Computed values

VASP (PBE) predicts that a 10 µm 4H-AlGaN2 drift layer doped at 2×10¹⁵ cm⁻³ has an electrical breakdown voltage of 2990 V, a log10(J_tunnel) at VBR of -2.51 A/cm², an e⁻ drift velocity at breakdown of 0.795 10⁷ cm/s and an Eth,h of 3.78 eV. PBE bands corrected to HSE06 with PBE electron-phonon scattering, in energy-diffusion and device equations gives 10 µm of 3C-C, doped to 2e15 cm⁻³ an electrical breakdown voltage of 2140 V.